DFT results

According to r2SCAN+rVV10, Nb3Mo2 (space group No. 139) has a computed band gap of 0.00 eV. According to vdW-DF-cx, Li2CdSiSe4 (space group No. 82) (-2.4% [100] uniaxial strain) has an energy relative to the unstrained cell of 1.013 meV/atom and a uniaxial stress, positive in tension of -0.558 GPa. According to r2SCAN+rVV10, Ga2Te2Se (space group No. 9) has a bulk over shear modulus of 1.55, a longitudinal sound speed of 3.40 km/s, a transverse sound speed of 2.00 km/s, a mean sound speed of 2.22 km/s, a Debye temperature of 216 K and a minimum lattice thermal conductivity of 0.44 W/(m K). At the the study of a defect (r2SCAN+rVV10, against HSE06's band edges) level, P on Se's site in Ge4TeSe3 (space group Pmn21) shows a defect's formation energy in mid-gap, under the growth that favours it of 0.16 eV. At the r²SCAN level, Ca2Ni3Ge5 (space group No. 72) shows a mean Bader basin volume (Ca) of 13.0 Å³, a mean Bader basin volume (Ni) of 14.9 Å³ and a mean Bader basin volume (Ge) of 19.2 Å³. According to r2SCAN+rVV10, C6O2F4 (space group P21/c) has a formation energy of -0.79 eV/atom. At the r2SCAN+U level, Sr3Mn2TiO9 (space group P-3m1) (at 600 K) shows a lattice thermal conductivity within one 100 nm grain (a) of 3.9 W/(m K), a lattice thermal conductivity within one 100 nm grain (b) of 3.9 W/(m K) and a lattice thermal conductivity within one 100 nm grain (c) of 3.7 W/(m K). At the PBEsol level, Cu2HgPbS4 (space group I-42m) shows a lowest optical phonon at the zone centre (negative if imaginary) of 47.51 cm⁻¹.